{"compound": "Ba2Rh2Si3Ge3", "space_group": "#5", "method": "DFT-HSE06", "heat of formation [eV atom⁻¹]": -0.61}
{"compound": "Ba2GeN", "space_group": "#62", "method": "DFT-HSE06", "calculated bandgap [eV]": 0.00}
{"compound": "SnGeSe4", "space_group": "#112", "method": "r2SCAN+rVV10", "electron band mass [m₀]": 0.20}
{"compound": "LaNiBi", "space_group": "#216", "method": "WC", "hole eff. mass (directional harmonic avg.) [m₀]": 0.154}
{"compound": "(111)-oriented fluorite-type PtIn2 surface", "system": "In-terminated, with Pt beneath", "method": "DFT-r2SCAN", "E_vac − EF [eV]": 4.20}
{"compound": "Al2SiTe", "space_group": "#122", "system": "Fe_Al center", "method": "the study of a defect (r2SCAN, against HSE06's band edges)", "mid-gap defect formation energy in the most favourable chemical-potential limit [eV]": 2.78}
{"compound": "CoGe2O6", "space_group": "#136", "method": "r2SCAN+U", "density [g/cm3]": 6.09, "decomposition energy (negative if stable) [meV atom⁻¹]": 63}
{"compound": "V2GeC", "space_group": "#160", "method": "DFT-r2SCAN", "cell volume per atom [Å^3/atom]": 11.7}
{"compound": "CaY2ScS4", "space_group": "#10", "method": "DFT-r2SCAN", "average volume of calcium atoms by Bader partitioning [Å³]": 12.4, "average volume of yttrium atoms by Bader partitioning [Å³]": 15.2, "average volume of scandium atoms by Bader partitioning [Å³]": 11.6, "average volume of sulfur atoms by Bader partitioning [Å³]": 27.5}
{"compound": "Zn2TcBr8", "space_group": "#12", "method": "r2SCAN+rVV10 shifted to the HSE06 gap", "calculated absorption onset energy minus bandgap [eV]": 0.16, "lowest photon energy with direct absorption coefficient α_dir ≥ 10 μm⁻¹ [eV]": 2.36, "direct optical absorption coefficient α at λ = 589 nm [per μm]": 0.32, "ideal solar cell efficiency for a 0.5 μm thick absorber with direct absorption only [%]": 18.3}
{"compound": "ScAl3 (scandium trialuminide)", "space_group": "#194", "method": "DFT-r2SCAN", "free-carrier plasma frequency [eV]": 4.3, "Fermi-surface rms of the electron group velocity [×10⁶ m/s]": 0.72, "ħω_ln [meV]": 28, "λ-weighted rms phonon frequency √⟨ω²⟩ [meV]": 31, "EPC constant λ × second moment of the phonon energy ⟨ω²⟩ [meV²]": 190, "energy below which phonons contribute 50% of the EPC constant λ [meV]": 30}
{"compound": "ZrSn2S2Se4", "space_group": "#156", "method": "MACE-MPA-0+D3(BJ) (machine-learned potential)", "bulk modulus K [GPa]": 31}
{"compound": "ZrHfRu", "space_group": "#107", "method": "DFT-PBEsol", "frequency of the lowest Γ-point optical mode (negative values denote imaginary frequencies) [1/cm]": 130.9, "phonon-induced electrical resistivity parallel to the basal plane at room temperature [μΩ cm]": 19.20, "phonon-limited resistivity along the c axis at room temperature [μΩ cm]": 51.19, "electron-phonon coupling constant λ": 0.474, "electron mean free path at room temperature [nm]": 4.592}
{"compound": "SrCa4Ga2", "space_group": "#11", "method": "DFT-r2SCAN", "plasma frequency [eV]": 1.36, "square root of the mean-square Fermi velocity [×10⁵ m/s]": 2.27, "figure of merit ρ0λ [×10⁻¹⁶ Ω m²]": 65.9, "plasma frequency along the direction where it is lowest [eV]": 0.99, "maximum Drude plasma frequency [eV]": 1.62, "resistivity scaling figure of merit ρλ for the best axis [×10⁻¹⁶ Ω m²]": 48.6}
{"compound": "SrAu3Ga", "space_group": "#194", "method": "DFT-r2SCAN", "interband ε2 averaged over 800–2500 nm": 37}
{"compound": "Mg3HgO4", "space_group": "#12", "method": "PET-MAD-S 1.6 (machine-learned potential)", "frequency of the lowest Γ-point optical mode (negative values denote imaginary frequencies) [1/cm]": 85.81, "average κL at room temperature [W m⁻¹ K⁻¹]": 3.428, "isotropic average of the lattice thermal conductivity tensor at room temperature in the absence of isotopic disorder [W m⁻¹ K⁻¹]": 3.450}